Calculated properties

Compound, Space group, Method, Mean net atomic charge of Ba from Bader analysis [e], Mean net atomic charge of Al from Bader analysis [e], Mean net atomic charge of Sn from Bader analysis [e]
Ba4Al3Sn, Pmm2, r²SCAN, 1.13, -0.90, -1.81